AMSET without the carriers' screening of phonons (r²SCAN's bands fitted to HSE06's, with spin-orbit coupling) gives Ca3(BO3)P in P63/mmc an AMSET-calculated electron mobility μe at 600 K of 25 cm2/V·s, a maximum n-type power factor at 600 K (AMSET) of 5.8 μW/(cm K²), a S (AMSET, ne = 10¹⁹ cm⁻³, T = 600 K) of -295 uV/K, a peak dimensionless figure of merit for electron carriers at 600 K with an assumed phonon thermal conductivity κph of 0.27, an electron drift mobility along the second-best axis at T = 600 K from AMSET of 31 cm2/V·s and an electron POP scattering rate at 600 K (undoped crystal) of 185.8 per ps.